Computed values

Formula, Space group, Theory, Result
rhombohedral MgZnO2, "R-3m, no. 166", RPBE, unit-cell volume (hexagonal axes) 123.0 Å³; number of formula units Z 3
tetragonal Mo4AlSn, "I422, no. 97", DFT-HSE06, unit cell volume 200.6 Å³; number of atoms in the cell 12
monoclinic TiMoTaC3, "C2/m, no. 12", DFT-r2SCAN, unit cell volume 253.2 Å³; number of formula units Z 4; volume per atom 10.55 Å³
Co4ZnGe6, I-42m, DFT-r2SCAN, unit cell volume (Z = 2) 316.4 Å³
tetragonal TaWPt, "P4/nmm, no. 129", revTPSS, unit cell volume 194.4 Å³; number of formula units Z 4; volume per atom 16.20 Å³
rhombohedral PdPtSTe, "R3m, no. 160", r2SCAN+D3(BJ), volume of the conventional unit cell (hexagonal axes) 237.4 Å³; number of formula units Z 3
orthorhombic Li2MgGeO4 (lithium magnesium germanate), "Pmn21, no. 31", DFT-r2SCAN, cell volume (Z = 2) 171.7 Å³; volume per atom 10.73 Å³
tetragonal GeTiO4, "P-421m, no. 113", PET-OMat-S (machine-learned potential), unit cell volume 122.9 Å³; number of formula units Z 2
rhombohedral PdAg, "R-3m, no. 166", DFT-r2SCAN, volume of the unit cell (hexagonal axes) 191.6 Å³; number of atoms in the cell 12
trigonal Mg2TaO3, "P-3m1, no. 164", HSE12, conventional cell volume (Z = 1) 57.54 Å³; volume per atom 9.589 Å³
hexagonal HCdOCl, "P63mc, no. 186", DFT-r2SCAN, unit-cell volume (8 atoms) 121.3 Å³
AgHg2BSe4, I-4, r2SCAN+rVV10, unit cell volume 379.7 Å³; number of formula units Z 2
tetragonal ScPd2Au, "P4/mmm, no. 123", rVV10, volume of the conventional unit cell (4 atoms) 68.18 Å³
tetragonal La2P, "I41/amd, no. 141", MACE-MPA-0 (machine-learned potential), volume of the conventional unit cell (Z = 4) 407.9 Å³
orthorhombic VNb2WSe8, "Pmm2, no. 25", r2SCAN+D3(BJ), unit cell volume 257.1 Å³; number of atoms in the cell 12
tetragonal TaNi3Ga2, "P4/mmm, no. 123", DFT-r2SCAN, unit cell volume 75.67 Å³; number of formula units Z 1